{"formula": "CoFeMoNi", "sg": "I-4m2", "xc": "r2SCAN", "magnetic moment [μB/atom]": 0.74}
{"formula": "In₄S₄Si", "sg": "Cc", "xc": "r²SCAN+rVV10 and r²SCAN", "remark": "signs depend on the cell's orientation", "piezoelectric stress coefficient (e31) [C/m²]": -0.45, "piezoelectric stress coefficient (e32) [C/m²]": -0.15, "piezoelectric stress coefficient (e33) [C/m²]": 0.11, "piezoelectric stress coefficient (e35) [C/m²]": 0.13}
{"formula": "infinite-layer nickelate GdNiO₂", "case": "at a pressure of 4 GPa", "xc": "TASK", "magnetic moment [μB/atom]": 1.98}
{"formula": "AlBaSr₂", "sg": "P4mm", "xc": "SevenNet-0 (machine-learned potential)", "lowest optical phonon at the zone centre (negative if imaginary) [cm⁻¹]": 40.97}
{"formula": "half-Heusler HfPdSn", "xc": "r2SCAN", "remark": "signs depend on the cell's orientation", "Pockels coefficient (r41) [pm/V]": 0.92}
{"formula": "NiSn4Sb5", "sg": "Fmmm", "xc": "PBEsol+DMFT", "largest lasting moment of a d shell in the paramagnet [μB]": 0.102, "largest instantaneous moment of a d shell [μB]": 0.987, "mass enhancement of the quasiparticles": 1.118}
{"formula": "Ag₃ClF₃", "sg": "P-1", "xc": "r2SCAN", "hole mass (at 2° from [110]) [m_e]": 1.2, "hole mass (at 26° from the normal to the bc plane) [m_e]": 9.3, "hole mass (at 4° from the normal to the ab plane) [m_e]": 44}
{"formula": "AuNb₃Zn", "sg": "P2₁3", "xc": "r2SCAN", "plasma frequency [eV]": 1.98, "rms Fermi velocity [×10⁵ m/s]": 1.84, "resistivity times mean free path [×10⁻¹⁶ Ω m²]": 25.0}
{"formula": "HO₃Sb", "sg": "Fdd2", "xc": "r2SCAN", "volume [Å³/atom]": 14.0}
{"formula": "CrF₅Mn", "sg": "C2/c", "xc": "r²SCAN+U and HSE06", "static dielectric constant": 7.2}
{"formula": "C₁₆H₁₃BrO₂S", "sg": "P-1", "xc": "r²SCAN+rVV10", "energy above hull [meV/atom]": 220, "cohesive energy [eV/atom]": 5.05, "density [g/cm³]": 1.76}
{"formula": "Cl₂CoH₂O₂Yb", "sg": "Pm", "xc": "HSE06", "sizes of the largest moments within atomic spheres (Co) [μB]": 2.58, "sizes of the largest moments within atomic spheres (Yb) [μB]": 0.19}
{"formula": "K3Mo2Br9", "sg": "P63/m", "case": "(10-10) surface, ending in half a plane of KBr over Br", "xc": "r²SCAN+U+rVV10", "moment within spheres of topmost atoms (Mo) [μB]": 2.22}
{"formula": "Ni₂ScSn₂V", "sg": "Pmn2₁", "xc": "r2SCAN", "mean Bader charge (Sc) [e]": 1.53, "mean Bader charge (V) [e]": 1.08, "mean Bader charge (Ni) [e]": -1.06, "mean Bader charge (Sn) [e]": -0.24}
{"formula": "BaS₃Ta", "sg": "Pnma", "xc": "r2SCAN", "electrons per atom (filled shells, Ba 5p)": 6.0, "band centre from the Fermi level (filled shells, Ba 5p) [eV]": -13.83, "electrons per atom (filled shells, Ta 5d)": 3.9, "electrons per atom (filled shells, S 3p)": 4.9, "band centre from the Fermi level (filled shells, S 3p) [eV]": -4.04}
{"formula": "IrMgO₄", "sg": "P2₁/c", "xc": "HSE06", "calculated least direct gap [eV]": 0.85}
{"formula": "rutile SnO2", "sg": "P42/mnm", "case": "temperature: 300, grain: 20", "lab value": "thermal conductivity = 30.3 W/(m K) (ceramic, 311 K, 98% SnO2, bulk density 6.62 g/cm3)", "xc": "Boltzmann equation in PBEsol", "mean lattice thermal conductivity at 300 K by the Boltzmann equation in PBEsol [W/(m K)]": 38.25, "lattice thermal conductivity in its worst direction at 300 K by the Boltzmann equation in PBEsol [W/(m K)]": 32.47, "ratio of the best direction's lattice thermal conductivity to the worst's at 300 K by the Boltzmann equation in PBEsol": 1.53, "mean width of the phonons, as a share of their frequency, at 300 K by the Boltzmann equation in PBEsol [%]": 0.76, "share of the lattice thermal conductivity that is tunnelling between modes at 300 K by the Boltzmann equation in PBEsol [%]": 0.43, "mean lattice thermal conductivity in grains of 20 nm at 300 K by the Boltzmann equation in PBEsol [W/(m K)]": 10.94}
{"formula": "ZnAs", "sg": "Pbca", "xc": "r2SCAN", "highest phonon frequency [cm-1]": 261, "mean phonon frequency [cm-1]": 151, "Debye temperature of the mean phonon frequency [K]": 289, "widest phonon gap [cm-1]": 12, "zero point energy [meV/atom]": 28.0, "isochoric specific heat at 298 K [J/(g K)]": 0.338}
{"formula": "HgRb₄S₃", "sg": "Cc", "xc": "r²SCAN+rVV10", "energy above hull [meV/atom]": 52, "cohesive energy [eV/atom]": 2.72, "density [g/cm³]": 3.95, "formation energy with spin-orbit coupling [eV/atom]": -1.062}
{"formula": "Ag₆Al", "sg": "I4/mmm", "xc": "r2SCAN", "resistivity times mean free path along worst axis [×10⁻¹⁶ Ω m²]": 12.5}
{"formula": "CoRuAl", "sg": "P3m1", "case": "on the lattice of CoAgAl", "xc": "r2SCAN", "magnetic moment [μB/atom]": 0.70}
{"formula": "Ge₂SeTe", "sg": "Pm", "case": "Seᵢ, optimal growth conditions for forming the defect", "xc": "r²SCAN+rVV10 with HSE06 band edges", "remark": "further charges may be stable", "formation energy with Fermi level at valence band top (charge 0) [eV]": 1.59, "formation energy with Fermi level at valence band top (charge -2) [eV]": 1.91}
{"formula": "Ca2Rh2In3Sn", "sg": "Cm", "case": "119Sn Mössbauer spectrum", "xc": "r2SCAN", "isomer shift against CaSnO3 or SnO2 (Sn) [mm/s]": 1.78, "quadrupole splitting (Sn) [mm/s]": -1.10, "field gradient Vzz (Sn) [×10²¹ V/m²]": 13.2, "field gradient's asymmetry (Sn)": 0.23}
{"formula": "Ge₄SeTe₃", "sg": "Pm", "xc": "GW (G0W0@HSE06)", "calculated band gap [eV]": 0.29}